According to r2SCAN+U, Cr1 Fe2 O24 P6 Ti3 (P1, No. 1) has a bulk over shear modulus of 2.70, a longitudinal sound speed of 7.98 km/s, a transverse sound speed of 3.98 km/s, a mean sound speed of 4.46 km/s, a Debye temperature of 577 K and a minimum lattice thermal conductivity of 1.7 W/(m K).
According to r2SCAN meta-GGA, AgCo5S8 (F-43m) (remark: metallic, and in good metals electrons carry most of the heat) has a bulk over shear modulus of 2.52, a longitudinal sound speed of 5.82 km/s, a transverse sound speed of 2.97 km/s, a mean sound speed of 3.32 km/s, a Debye temperature of 395 K and a minimum lattice thermal conductivity of 1.0 W/(m K).
At the r2SCAN+U level, NdTiO3 (Pnma) shows a bulk over shear modulus of 2.68, a longitudinal sound speed of 6.50 km/s, a transverse sound speed of 3.24 km/s, a mean sound speed of 3.64 km/s, a Debye temperature of 469 K and a minimum lattice thermal conductivity of 1.4 W/(m K).
According to r2SCAN+rVV10, Ge1 Hf1 S3 (Pnma, No. 62) has a bulk over shear modulus of 1.55, a longitudinal sound speed of 3.23 km/s, a transverse sound speed of 1.90 km/s, a mean sound speed of 2.11 km/s, a Debye temperature of 221 K and a minimum lattice thermal conductivity of 0.48 W/(m K).
At the r2SCAN meta-GGA level, CaLa2Au3 (Cmmm) (remark: metallic, and in good metals electrons carry most of the heat) shows a bulk over shear modulus of 2.88, a longitudinal sound speed of 3.06 km/s, a transverse sound speed of 1.49 km/s, a mean sound speed of 1.68 km/s, a Debye temperature of 169 K and a minimum lattice thermal conductivity of 0.38 W/(m K).
At the r2SCAN meta-GGA level, Ca3 F3 N1 (Pm-3m, No. 221) shows a bulk over shear modulus of 1.43, a longitudinal sound speed of 7.38 km/s, a transverse sound speed of 4.44 km/s, a mean sound speed of 4.91 km/s, a Debye temperature of 585 K and a minimum lattice thermal conductivity of 1.4 W/(m K).
According to r2SCAN meta-GGA, K2LaTa5O15 (P4/mbm) has a bulk over shear modulus of 1.71, a longitudinal sound speed of 6.67 km/s, a transverse sound speed of 3.83 km/s, a mean sound speed of 4.25 km/s, a Debye temperature of 531 K and a minimum lattice thermal conductivity of 1.4 W/(m K).
At the r2SCAN+rVV10 level, Sb5 Sc4 Zr1 (Immm, No. 71) (remark: metallic, and in good metals electrons carry most of the heat) shows a bulk over shear modulus of 1.73, a longitudinal sound speed of 4.86 km/s, a transverse sound speed of 2.78 km/s, a mean sound speed of 3.08 km/s, a Debye temperature of 314 K and a minimum lattice thermal conductivity of 0.68 W/(m K).
At the r2SCAN+rVV10 level, C5H8O5Zn (P21/c, No. 14) shows a bulk over shear modulus of 2.06, a longitudinal sound speed of 4.48 km/s, a transverse sound speed of 2.43 km/s, a mean sound speed of 2.71 km/s, a Debye temperature of 392 K and a minimum lattice thermal conductivity of 1.2 W/(m K).
According to r2SCAN meta-GGA, Ba2 Ca1 Sn2 (C2/m, No. 12) has a bulk over shear modulus of 1.55, a longitudinal sound speed of 3.29 km/s, a transverse sound speed of 1.94 km/s, a mean sound speed of 2.15 km/s, a Debye temperature of 188 K and a minimum lattice thermal conductivity of 0.34 W/(m K).
According to r2SCAN meta-GGA, Ca1 Ge3 Ir6 Si1 (P-6m2, No. 187) (remark: metallic, and in good metals electrons carry most of the heat) has a bulk over shear modulus of 2.22, a longitudinal sound speed of 5.08 km/s, a transverse sound speed of 2.70 km/s, a mean sound speed of 3.01 km/s, a Debye temperature of 361 K and a minimum lattice thermal conductivity of 0.94 W/(m K).
According to r2SCAN meta-GGA, As2 Ba1 Rh3 (C2/m, No. 12) (remark: metallic, and in good metals electrons carry most of the heat) has a bulk over shear modulus of 2.32, a longitudinal sound speed of 4.13 km/s, a transverse sound speed of 2.16 km/s, a mean sound speed of 2.42 km/s, a Debye temperature of 266 K and a minimum lattice thermal conductivity of 0.64 W/(m K).
At the r2SCAN meta-GGA level, Mg1 Sc1 Y1 (Cmcm, No. 63) (remark: metallic, and in good metals electrons carry most of the heat) shows a bulk over shear modulus of 2.20, a longitudinal sound speed of 4.80 km/s, a transverse sound speed of 2.56 km/s, a mean sound speed of 2.86 km/s, a Debye temperature of 284 K and a minimum lattice thermal conductivity of 0.62 W/(m K).
At the r2SCAN meta-GGA level, Sr2GdO4 (Pbam) shows a bulk over shear modulus of 2.24, a longitudinal sound speed of 5.17 km/s, a transverse sound speed of 2.74 km/s, a mean sound speed of 3.06 km/s, a Debye temperature of 361 K and a minimum lattice thermal conductivity of 0.93 W/(m K).
At the r2SCAN meta-GGA level, Al3 In1 La2 Zn4 (P-4m2, No. 115) (remark: metallic, and in good metals electrons carry most of the heat) shows a bulk over shear modulus of 1.61, a longitudinal sound speed of 4.81 km/s, a transverse sound speed of 2.80 km/s, a mean sound speed of 3.11 km/s, a Debye temperature of 338 K and a minimum lattice thermal conductivity of 0.77 W/(m K).
According to r2SCAN meta-GGA, Fe1 In1 Pt6 (P4/mmm, No. 123) (remark: metallic, and in good metals electrons carry most of the heat) has a bulk over shear modulus of 3.05, a longitudinal sound speed of 4.30 km/s, a transverse sound speed of 2.05 km/s, a mean sound speed of 2.31 km/s, a Debye temperature of 276 K and a minimum lattice thermal conductivity of 0.76 W/(m K).
According to r2SCAN meta-GGA, Mn3CoRu2As3 (Amm2) (remark: metallic, and in good metals electrons carry most of the heat) has a bulk over shear modulus of 2.31, a longitudinal sound speed of 5.32 km/s, a transverse sound speed of 2.79 km/s, a mean sound speed of 3.12 km/s, a Debye temperature of 384 K and a minimum lattice thermal conductivity of 1.0 W/(m K).
At the r2SCAN meta-GGA level, Ca5 In1 Sn4 (P4/mmm, No. 123) (remark: metallic, and in good metals electrons carry most of the heat) shows a bulk over shear modulus of 1.48, a longitudinal sound speed of 4.11 km/s, a transverse sound speed of 2.45 km/s, a mean sound speed of 2.71 km/s, a Debye temperature of 267 K and a minimum lattice thermal conductivity of 0.55 W/(m K).
According to r2SCAN meta-GGA, Li2 Mg2 O11 Si4 (P-1, No. 2) has a bulk over shear modulus of 1.70, a longitudinal sound speed of 7.14 km/s, a transverse sound speed of 4.10 km/s, a mean sound speed of 4.56 km/s, a Debye temperature of 615 K and a minimum lattice thermal conductivity of 1.8 W/(m K).
According to r2SCAN meta-GGA, ordered Sc3In0.75Ga0.25 (P4/mmm, No. 123) (remark: metallic, and in good metals electrons carry most of the heat) has a bulk over shear modulus of 1.51, a longitudinal sound speed of 5.34 km/s, a transverse sound speed of 3.16 km/s, a mean sound speed of 3.50 km/s, a Debye temperature of 369 K and a minimum lattice thermal conductivity of 0.81 W/(m K).
According to r2SCAN meta-GGA, Mg5 Sb1 Y6 (Cmmm, No. 65) (remark: metallic, and in good metals electrons carry most of the heat) has a bulk over shear modulus of 1.68, a longitudinal sound speed of 4.69 km/s, a transverse sound speed of 2.70 km/s, a mean sound speed of 3.00 km/s, a Debye temperature of 297 K and a minimum lattice thermal conductivity of 0.62 W/(m K).
At the r2SCAN meta-GGA level, Cu1 Ga1 Pd3 (Cmcm, No. 63) (remark: metallic, and in good metals electrons carry most of the heat) shows a bulk over shear modulus of 3.34, a longitudinal sound speed of 4.75 km/s, a transverse sound speed of 2.19 km/s, a mean sound speed of 2.47 km/s, a Debye temperature of 306 K and a minimum lattice thermal conductivity of 0.88 W/(m K).
According to r2SCAN meta-GGA, C1 Lu3 Tl1 (Pm-3m, No. 221) (remark: metallic, and in good metals electrons carry most of the heat) has a bulk over shear modulus of 1.15, a longitudinal sound speed of 4.21 km/s, a transverse sound speed of 2.67 km/s, a mean sound speed of 2.94 km/s, a Debye temperature of 315 K and a minimum lattice thermal conductivity of 0.69 W/(m K).
According to r2SCAN meta-GGA, Au1 Cu1 Mg3 Y3 Zn1 (P-6, No. 174) (remark: metallic, and in good metals electrons carry most of the heat) has a bulk over shear modulus of 2.26, a longitudinal sound speed of 4.35 km/s, a transverse sound speed of 2.29 km/s, a mean sound speed of 2.56 km/s, a Debye temperature of 271 K and a minimum lattice thermal conductivity of 0.63 W/(m K).